{"formula": "perovskite lanthanum rhodate", "case": "point defect Rh_La", "xc": "r2SCAN with HSE06 band edges", "(0/-) thermodynamic transition level above the valence band edge [eV]": 1.57, "(0/-) thermodynamic transition level below the conduction band edge [eV]": 0.57}
{"formula": "P2N6H10S", "sg": "P21/c", "case": "S on N's site", "xc": "HSE06", "(+/-) thermodynamic transition level above the valence band edge [eV]": 2.78, "(+/-) thermodynamic transition level below the conduction band edge [eV]": 2.87}